Calculated properties

| compound | symmetry | method | result |
|---|---|---|---|
| SrZn2P2 | I4/mmm | HSE06 | volume of the unit cell (10 atoms) 202.4 Å³ |
| BaPtAl | P-6m2, hexagonal | GGA-PBEsol | conventional cell volume (Z = 1) 79.91 Å³ |
| Pd2CuAg | P4/mmm | r2SCAN+rVV10 | conventional cell volume (Z = 1) 57.60 Å³; volume per atom 14.40 Å³ |
| FeCoSi4 | R-3m, rhombohedral | vdW-DF | conventional cell volume (hexagonal axes) 244.4 Å³; number of atoms in the cell 18 |
| SrEu(CO3)2 | P3m1, trigonal | r²SCAN | volume of the unit cell (10 atoms) 129.4 Å³; volume per atom 12.94 Å³ |
| Mo2SeTe3 | P3m1 | rVV10 | unit-cell volume (6 atoms) 151.1 Å³; volume per atom 25.18 Å³ |
| K3PdNiO4 | Cmcm | PBE+U | conventional cell volume (36 atoms) 639.4 Å³; volume per atom 17.76 Å³ |
| TaB2 | I41/amd, tetragonal | LAK | cell volume 111.5 Å³; number of atoms in the cell 12; volume per atom 9.290 Å³ |
| ZnCd3Te4 | P3m1, trigonal | LDA | cell volume 254.7 Å³; number of atoms in the cell 8; volume per atom 31.84 Å³ |
| LiZnTlGeP4 | I-4, tetragonal | r²SCAN | cell volume 370.2 Å³; number of formula units Z 2; volume per atom 23.14 Å³ |
| LiHf3Si3 | C2/m, monoclinic | r²SCAN | cell volume V 456.1 Å³; number of formula units Z 4; volume per atom 16.29 Å³ |
| Pb2SI2 | R-3m, rhombohedral | r2SCAN+rVV10 | volume of the conventional unit cell (hexagonal axes) 525.3 Å³; number of atoms in the cell 15 |